K3PaTi2Te6 (C2/m) by r2SCAN+rVV10 => distance to the convex hull 28 meV/atom, crystal binding energy relative to isolated atoms 3.97 eV per atom, density of states at the Fermi level 0.22 per eV per atom, γ_bare 6.4 mJ/(mol K²), crystal density 5.22 g/cm^3, E_form (SOC) -1.098 eV per atom
Cu12ZnGe3 (P4/mmm) by DFT-r2SCAN => distance to the convex hull 26 meV/atom, crystal binding energy relative to isolated atoms 3.73 eV per atom, density of states at the Fermi level 0.30 per eV per atom, γ_bare 11.2 mJ/(mol K²), crystal density 8.86 g/cm^3
Ti5In2C3 (R-3m) by DFT-r2SCAN => distance to the convex hull 1 meV/atom, crystal binding energy relative to isolated atoms 5.96 eV per atom, density of states at the Fermi level 0.28 per eV per atom, γ_bare 6.7 mJ/(mol K²), crystal density 5.98 g/cm^3
MnCoNiGe (F-43m) by DFT-r2SCAN => distance to the convex hull 13 meV/atom, crystal binding energy relative to isolated atoms 4.41 eV per atom, density of states at the Fermi level 0.25 per eV per atom, γ_bare 2.32 mJ/(mol K²), crystal density 8.43 g/cm^3
Sr2Co3 (P-3m1) by r2SCAN+rVV10 => distance to the convex hull 106 meV/atom, crystal binding energy relative to isolated atoms 3.67 eV per atom, density of states at the Fermi level 0.60 per eV per atom, γ_bare 7.05 mJ/(mol K²), crystal density 4.59 g/cm^3
Sc2TiGaC (P4/mmm) by DFT-r2SCAN => distance to the convex hull 52 meV/atom, crystal binding energy relative to isolated atoms 5.36 eV per atom, density of states at the Fermi level 0.45 per eV per atom, γ_bare 5.30 mJ/(mol K²), crystal density 4.41 g/cm^3
La5As4Te (Immm) by r2SCAN+rVV10 => distance to the convex hull 10 meV/atom, crystal binding energy relative to isolated atoms 5.45 eV per atom, density of states at the Fermi level 0.23 per eV per atom, γ_bare 5.5 mJ/(mol K²), crystal density 6.16 g/cm^3, E_form (SOC) -1.866 eV per atom
RbLi4Cu3Cl12 (Im-3) by DFT-r2SCAN => distance to the convex hull 44 meV/atom, crystal binding energy relative to isolated atoms 3.08 eV per atom, density of states at the Fermi level 0.70 per eV per atom, γ_bare 33.0 mJ/(mol K²), crystal density 2.95 g/cm^3